DFT results

| formula | symmetry | case | theory | remark | result |
|---|---|---|---|---|---|
| MnCr2WO8 | Cmmm | - | r²SCAN+U | - | average volume per atom 10.1 A^3/atom |
| film of YGa2(10-11) (P6/mmm) on K3Bi(0001) (P63/mmc), fit 2 | - | - | r²SCAN+rVV10 | - | shortest interatomic distance across the interface 3.17 Å; interfacial dipole 2.16 eV |
| a-SiO2/largely crystalline HfO2 stack with a dipole layer of 50% Al/50% Zr oxide | - | - | r2SCAN | a learned potential made the glass | threshold-voltage change (ΔVTH) 0.092 V; additional thickness 2.309 Å; energy per cation relative to the crystalline oxide 0.430 eV |
| C16H12ClFN2 | P-1 | - | r²SCAN+rVV10 | - | number of 3p electrons per chlorine atom in filled states 5.1; Cl 3p-band center vs. VBM (occupied states) -4.21 eV; number of 2p electrons per fluorine atom in filled states 5.3; F 2p-band center vs. VBM (occupied states) -6.49 eV |
| HfZr3O8 | P1 | - | HSE06 | - | electronic dielectric constant 4.63; refractive index n 2.15; birefringence δ 0.056; below-bandgap Fresnel reflectance 0.133; electronic dipole polarizability 17.8 Å³ per formula unit |
| Ca3YZn4 (001) | P4/mmm | - | r2SCAN | - | surface energy γ 0.97 J/m2 |
| Y4Ga2O9 | P21/c | substitutional Mg impurity at the Y site, at (0.27, 0.1, 0.8), Wyckoff 4e, for the growth condition that minimizes the defect's E_f | r²SCAN with HSE06 band edges | - | formation energy (EF = Eg/2) 0.79 eV |
| K2ZrV2O8 | P-3 | - | HSE06 | - | calculated bandgap 5.03 eV |
| Y5Ge6 | Cmmm | - | r2SCAN | - | net magnetization 0.00 μB/atom |
| AgMoO2(AsO4) | Pna21 | - | HSE06 | - | calculated bandgap 3.27 eV |
| Be2CdSSe2 | Cmc21 | - | HSE06 | - | lowest optical-branch frequency at the BZ center (negative for an imaginary mode) 63.99 1/cm |
| film of HfZrO4(110) (P-1) [baddeleyite (110)] on NaMgAs(101) (P4/nmm) | - | - | r²SCAN+rVV10 | - | work per unit area to separate the interface into two free surfaces 1.08 J/m2; shortest interatomic distance across the interface 1.93 Å; interfacial dipole 0.214 eV |
| V5FeSi2 | P-4m2 | - | r2SCAN | - | d ln μ/d ln V of the magnetic moment μ 8.78; bulk modulus −V(∂P/∂V) 194 GPa |
| ZnMnO2 | I-42d | at T = 300 K | r²SCAN+U | - | median mean free path (MFP) of heat-conducting phonons 97 nm; median phonon group velocity (heat-carrying modes) 2.9 km/s; thermal-conductivity-weighted median phonon lifetime 31 ps |
| Rb2HCl | R-3m | - | r²SCAN+rVV10 | - | energy above the hull (EAH) 12 meV per atom; cohesion energy 2.60 eV atom⁻¹; mass density 2.79 g/cm^3 |
| PtAuSn4 | P4/mmm | (101) surface, 11.4 Å film | r2SCAN | doubtful | near-Fermi-level density of states (DOS, window half-width ≈ 0.2 eV) 0.433 states/eV per atom |